Q: What does GGA-PBEsol give for SrAu2Ge2 (I4/mmm, #139)?
A: The ab-plane electron-phonon resistivity at 300 K is 18.06 uOhm cm, the c-axis electron-phonon resistivity at 300 K is 43.34 uOhm cm, the electron-phonon interaction constant lambda is 0.771 and the electron mean free path at 300 K is 5.557 nm.

Task: estimate the GGA-PBEsol result for WCu (P4/mmm, #123).
Answer: ab-plane electron-phonon resistivity at 300 K 10.05 uOhm cm, c-axis electron-phonon resistivity at 300 K 23.05 uOhm cm, electron-phonon interaction constant lambda 0.590 and electron mean free path at 300 K 5.703 nm

Q: What does GGA-PBEsol give for NbSn2 (I4/mcm, #140)?
A: The ab-plane electron-phonon resistivity at 300 K is 37.89 uOhm cm, the c-axis electron-phonon resistivity at 300 K is 24.44 uOhm cm, the electron-phonon interaction constant lambda is 0.755 and the electron mean free path at 300 K is 4.978 nm.

Task: estimate the GGA-PBEsol result for Ir5LiAl4 (P4/mmm) (on the lattice of Ir5ZnAl4).
Answer: ab-plane electron-phonon resistivity at 300 K 3.638 uOhm cm, c-axis electron-phonon resistivity at 300 K 4.202 uOhm cm, electron-phonon interaction constant lambda 0.164 and electron mean free path at 300 K 41.24 nm

Q: What does GGA-PBEsol give for TaNb2C3 (P-6m2, #187) (remark: doubtful)?
A: The ab-plane electron-phonon resistivity at 300 K is 73.29 uOhm cm, the c-axis electron-phonon resistivity at 300 K is 129.0 uOhm cm, the electron-phonon interaction constant lambda is 1.994 and the electron mean free path at 300 K is 1.026 nm.

Task: estimate the r2SCAN meta-GGA result for ZrTaAlC (P6_3mc, #186).
Answer: ab-plane electron-phonon resistivity at 300 K 17.32 uOhm cm, c-axis electron-phonon resistivity at 300 K 21.43 uOhm cm, electron-phonon interaction constant lambda 0.276 and electron mean free path at 300 K 10.34 nm

Task: estimate the r2SCAN meta-GGA result for Ti2Nb2VN5 (P3m1).
Answer: ab-plane electron-phonon resistivity at 300 K 47.98 uOhm cm, c-axis electron-phonon resistivity at 300 K 349.1 uOhm cm, electron-phonon interaction constant lambda 0.550 and electron mean free path at 300 K 3.958 nm

Q: What does r2SCAN meta-GGA give for Hf3ZrC2N2 (P4/mmm, #123)?
A: The ab-plane electron-phonon resistivity at 300 K is 13.98 uOhm cm, the c-axis electron-phonon resistivity at 300 K is 19.12 uOhm cm, the electron-phonon interaction constant lambda is 0.477 and the electron mean free path at 300 K is 8.771 nm.

Task: estimate the GGA-PBEsol result for D022 NbAl3 (I4/mmm) (remark: doubtful).
Answer: ab-plane electron-phonon resistivity at 300 K 24.82 uOhm cm, c-axis electron-phonon resistivity at 300 K 19.28 uOhm cm, electron-phonon interaction constant lambda 0.077 and electron mean free path at 300 K 41.34 nm

Q: What does r2SCAN meta-GGA give for MoIr2Cu (P4/mmm, #123)?
A: The ab-plane electron-phonon resistivity at 300 K is 13.55 uOhm cm, the c-axis electron-phonon resistivity at 300 K is 19.64 uOhm cm, the electron-phonon interaction constant lambda is 0.689 and the electron mean free path at 300 K is 4.196 nm.

Task: estimate the r2SCAN meta-GGA result for ScAu2Sn (P4/mmm, #123).
Answer: ab-plane electron-phonon resistivity at 300 K 30.24 uOhm cm, c-axis electron-phonon resistivity at 300 K 13.11 uOhm cm, electron-phonon interaction constant lambda 0.672 and electron mean free path at 300 K 4.754 nm

Task: estimate the r2SCAN meta-GGA result for TaV3Si2C2 (P3m1, #156).
Answer: ab-plane electron-phonon resistivity at 300 K 26.35 uOhm cm, c-axis electron-phonon resistivity at 300 K 34.19 uOhm cm, electron-phonon interaction constant lambda 0.329 and electron mean free path at 300 K 7.577 nm

Task: estimate the r2SCAN meta-GGA result for AgY2 (P4/mmm) (on the lattice of MgY2).
Answer: ab-plane electron-phonon resistivity at 300 K 53.25 uOhm cm, c-axis electron-phonon resistivity at 300 K 150.9 uOhm cm, electron-phonon interaction constant lambda 0.594 and electron mean free path at 300 K 2.542 nm